r²SCAN run on BaZn9Al4 (I4/mcm) finished: density of states at the Fermi level = 0.26 per eV per atom
r²SCAN run on Ru2Rh4Pt3 (C2/m) finished: density of states at the Fermi level = 0.99 per eV per atom
r²SCAN run on Y4Pd3Al (Pmm2) finished: density of states at the Fermi level = 0.64 per eV per atom
r²SCAN run on RhCu6Au2 (P6/mmm) finished: density of states at the Fermi level = 0.39 per eV per atom